DFT results

We ran DFT-PBE on Y2TaNbO8 in C2 and found that its volume of the unit cell is 299.3 Å³ and its number of formula units Z is 2.

When LiAgB2Se4 in I-4, tetragonal is calculated with revTPSS, the volume of the unit cell is 292.4 Å³, the number of atoms in the cell is 16 and the volume per atom is 18.27 Å³.

We ran MACE-MPA-0 (machine-learned potential) on ScTiAg8 in P4/m, tetragonal and found that its volume of the unit cell is 179.5 Å³ and its number of atoms in the cell is 10.

When CuAu-ordered InGaP2 in P-4m2 is calculated with PBE+D3, the volume of the unit cell is 94.06 Å³ and the number of formula units Z is 1.

We ran DFT-r2SCAN on Ta3NbC4 in Pm-3m, cubic and found that its volume of the unit cell is 89.11 Å³ and its number of formula units Z is 1.

When Ba2Ag4O3 in Cmcm, orthorhombic is calculated with DFT-r2SCAN, the volume of the unit cell (36 atoms) is 681.8 Å³ and the volume per atom is 18.94 Å³.

When K3P in P63/mmc, hexagonal is calculated with TM, the volume of the unit cell (8 atoms) is 274.0 Å³.

We ran MACE-MPA-0 (machine-learned potential) on Pd2GeSi in Pmc21, orthorhombic and found that its volume of the unit cell is 124.2 Å³ and its number of formula units Z is 2.